Compound, Symmetry, System, Functional, Remark, Formation energy ΔEf with the Fermi level at the center of the bandgap [eV]
y-Y2Si2O7, -, "vacancy on the silicon sublattice, Wyckoff 2e, fractional coordinates (0.15, 0.25, 0.57), defect formation energy minimized over allowed chemical potentials", r2SCAN with HSE06 band edges, -, 4.45
MgCdSe2, P-4m2, "cadmium antisite on the magnesium site, in the growth environment that most promotes this defect", r2SCAN+rVV10 with HSE06 band edges, -, 0.00
CdCN2, R-3m, "substitutional indium impurity at the cadmium site, chemical potentials set by the host's decomposition products", r2SCAN with HSE06 band edges, -, 0.07
Cd2ZnS3, Imm2, "substitutional nitrogen impurity at the sulfur site, 2b (0 0.5 0.72), allowed μi giving the lowest defect E_form", r2SCAN with HSE06 band edges, -, 2.72
Ca4(CN2)N2, Pnma, "substitutional oxygen impurity at the nitrogen site, 4c site (0.5, 0.25, 0.62), most favorable growth conditions for this defect", r2SCAN with HSE06 band edges, -, 0.02
RbCu2VS4, Ama2, "substitutional molybdenum impurity at the vanadium site, in the growth environment that most promotes this defect", r2SCAN with HSE06 band edges, further charges may be stable, 0.20
CdZnSe2, Cm, "native cadmium interstitial, in the growth environment that most promotes this defect", r2SCAN+rVV10 with HSE06 band edges, further charges may be stable, 1.30
kesterite Ag2ZnSnTe4, -, "substitutional aluminum impurity at the zinc site, in the growth environment that most promotes this defect", r2SCAN+rVV10 with HSE06 band edges, -, 0.38
monoclinic ZrO2, -, "substitutional carbon impurity at the oxygen site, Wyckoff 4e, fractional coordinates (0.43, 0.17, 0.66), defect formation energy minimized over allowed chemical potentials", r2SCAN with HSE06 band edges, further charges may be stable, 3.41
ErMoO4F, P2_1/c, "vacancy on the fluorine sublattice, in the growth environment that most promotes this defect", r2SCAN with HSE06 band edges, further charges may be stable, -0.58
SrAgAsO4, Cmcm, "substitutional lanthanum impurity at the strontium site, chemical potentials set by the host's decomposition products", r2SCAN with HSE06 band edges, -, 0.80
La3AgO6, P2/m, "interstitial Ag, in equilibrium with the phases into which the crystal would decompose", r2SCAN with HSE06 band edges, further charges may be stable, 1.76
BaGeTeO6, P-6c2, "substitutional erbium impurity at the barium site, in the growth environment that most promotes this defect", r2SCAN with HSE06 band edges, -, 1.58
LiCa2C3H, P4/mbm, "Li vacancy, in the growth that favours it most", r2SCAN with HSE06 band edges, -, 0.09
IrAs3, Im-3, "S on As's site, in the growth that favours it most", r2SCAN with HSE06 band edges, -, 0.65
Li2In2SiSe6, Cc, "Si on In's site, site 4a at 0.02 0.4 0.31, in the growth that favours it most", r2SCAN+rVV10 with HSE06 band edges, further charges may be stable, 0.28